Computed values

Task: estimate the r2SCAN result for the chondrodite Mg5Si2O8F2 (100) surface (Mg termination above F).
Answer: displacement of surface magnesium atoms away from the middle of the slab -0.24 angstrom

Q: What does r2SCAN give for the La2Ru2Ga3 (001) surface in P-1, no. 2 (half a layer of Ga termination above Ru)?
A: The displacement of surface gallium atoms away from the middle of the slab is -0.28 angstrom.

Task: estimate the r2SCAN result for the BaSr2ZnO4 (100) surface in Cmcm, no. 63 (BaSr2ZnO4 termination above BaSr2ZnO4).
Answer: displacement of surface barium atoms away from the middle of the slab -0.19 angstrom, displacement of surface strontium atoms away from the middle of the slab -0.07 angstrom and displacement of surface zinc atoms away from the middle of the slab 0.55 angstrom

Q: What does r2SCAN give for the RuSbAs (100) surface in Pmn2_1, no. 31 (half a layer of RuSbAs termination above RuSbAs)?
A: The displacement of surface ruthenium atoms away from the middle of the slab is -0.12 angstrom, the displacement of surface antimony atoms away from the middle of the slab is 0.07 angstrom and the displacement of surface arsenic atoms away from the middle of the slab is -0.12 angstrom.

Q: What does r2SCAN give for the WNi4 (101) surface in I4/m, no. 87 (Ni termination above Ni and W)?
A: The displacement of surface nickel atoms away from the middle of the slab is -0.12 angstrom.

Task: estimate the r2SCAN result for the LaFeRhGe2 (001) surface in I-4m2, no. 119 (half a layer of La termination above Ge).
Answer: displacement of surface lanthanum atoms away from the middle of the slab -0.47 angstrom

Task: estimate the r2SCAN result for the (100) surface of Sc6InS4 in Cmcm (ending in Sc6InS4 over Sc6InS4).
Answer: displacement of surface indium atoms away from the middle of the slab -0.04 angstrom and displacement of surface sulfur atoms away from the middle of the slab 0.10 angstrom

Task: estimate the r2SCAN result for the TmCuGe (10-12) surface in P6_3/mmc, no. 194 (CuGe termination above 2 Tm).
Answer: displacement of surface germanium atoms away from the middle of the slab -0.24 angstrom and displacement of surface copper atoms away from the middle of the slab -0.67 angstrom

Task: estimate the r2SCAN result for the (0001) surface of Y6WO12 in R-3 (ending in 3 O over 3 O and 3 Y).
Answer: displacement of surface oxygen atoms away from the middle of the slab -0.11 angstrom

Task: estimate the r2SCAN+rVV10 result for the (11-20) surface of CdZnSe2 in R3m (ending in CdZnSe2 over CdZnSe2).
Answer: displacement of surface zinc atoms away from the middle of the slab -0.62 angstrom and displacement of surface cadmium atoms away from the middle of the slab -0.37 angstrom

Q: What does r2SCAN give for the (101) surface of Zr3N4 in Pnma (ending in ZrN over N)?
A: The displacement of surface nitrogen atoms away from the middle of the slab is -0.07 angstrom and the displacement of surface zirconium atoms away from the middle of the slab is -0.36 angstrom.

Q: What does r2SCAN give for the (10-11) surface of HfTi2C2 in R-3m (ending in Ti over C and Hf)?
A: The displacement of surface titanium atoms away from the middle of the slab is -0.46 angstrom.

Q: What does r2SCAN give for the ordered Ba0.5Ca0.5O (101) surface in Pnma, no. 62 (Ba termination above O and Ba)?
A: The displacement of surface barium atoms away from the middle of the slab is -0.17 angstrom.

Task: estimate the r2SCAN result for the Co4Ga (121) surface in I4/m, no. 87 (Co4Ga termination above Co4Ga).
Answer: displacement of surface cobalt atoms away from the middle of the slab -0.08 angstrom and displacement of surface gallium atoms away from the middle of the slab 0.27 angstrom

Task: estimate the r2SCAN result for the SrP3 (20-1) surface in C2/m, no. 12 (Sr termination above Sr and 6 P).
Answer: displacement of surface strontium atoms away from the middle of the slab -0.40 angstrom

Q: What does r2SCAN give for the SrBi2O6 (10-10) surface in P6_3/mcm, no. 193 (half a layer of SrO2 termination above Bi)?
A: The displacement of surface oxygen atoms away from the middle of the slab is 0.04 angstrom and the displacement of surface strontium atoms away from the middle of the slab is -0.70 angstrom.

Q: What does r2SCAN give for the Y2AlSi2 (011) surface in Immm, no. 71 (half a layer of Al termination above YSi)?
A: The displacement of surface aluminum atoms away from the middle of the slab is -0.33 angstrom.

Q: What does r2SCAN give for the CaMg2Pt (100) surface in Pnma, no. 62 (2 Mg termination above Pt)?
A: The displacement of surface magnesium atoms away from the middle of the slab is -0.02 angstrom.

Q: What does r2SCAN+rVV10 give for the (110) surface of RbPSe6 in Pca21 (ending in RbSe over 2 Se)?
A: The displacement of surface rubidium atoms away from the middle of the slab is -0.23 angstrom and the displacement of surface selenium atoms away from the middle of the slab is 0.24 angstrom.

Task: estimate the r2SCAN+rVV10 result for the RbGdS2 (10-11) surface in R-3m, no. 166 (half a layer of Rb termination above S).
Answer: displacement of surface rubidium atoms away from the middle of the slab 0.19 angstrom

Q: What does r2SCAN give for the Ag2ZnIn2S5 (010) surface in Cm, no. 8 (Ag2ZnIn2S5 termination above Ag2ZnIn2S5)?
A: The displacement of surface zinc atoms away from the middle of the slab is -0.61 angstrom, the displacement of surface indium atoms away from the middle of the slab is -0.48 angstrom and the displacement of surface silver atoms away from the middle of the slab is -0.47 angstrom.

Q: What does r2SCAN give for the BaNi2Ge2 (010) surface in Pnma, no. 62 (half a layer of Ba termination above Ge)?
A: The displacement of surface barium atoms away from the middle of the slab is -0.36 angstrom.

Task: estimate the r2SCAN+U result for the (110) surface of NiNb2O6 in P42/mnm (ending in 2 O over O).
Answer: displacement of surface oxygen atoms away from the middle of the slab -0.07 angstrom

Q: What does r2SCAN give for the AlSiO3(OH) phase Egg (001) surface (O termination above SiH)?
A: The displacement of surface oxygen atoms away from the middle of the slab is 0.04 angstrom.